vdW-DF3-opt2 predicts that LuCo3 intermetallic [No. 166] has a cell parameter a of 4.874 angstrom and a c-axis length of 23.888 angstrom. Measurements on it find a = 4.955, c = 24.101 Å (PuNi3 type, X-ray diffraction).